{"formula": "Y2GeI2", "sg": "P-3m1", "xc": "r2SCAN+rVV10", "calculated band gap [eV]": 0.34}
{"formula": "cassiterite (SnO2)", "case": "+2.4% equibiaxial strain in (110)", "xc": "GW (G0W0 from PBE)", "calculated band gap [eV]": 1.03, "lab value": "unstrained SnO2 (rutile, P42/mnm): band gap = 3.5 eV"}
{"formula": "zincblende SiC", "case": "P = 5 GPa", "xc": "PBE0@PBE", "calculated band gap [eV]": 2.88, "lab value": "SiC (3C, F-43m) at ambient pressure: band gap = 2.39 eV"}
{"formula": "rocksalt NaBr", "case": "under uniaxial strain of -1% in the [001] direction", "xc": "PBEsol", "calculated band gap [eV]": 4.10, "lab value": "unstrained NaBr (Fm-3m): band gap = 7.7 eV (single crystal)"}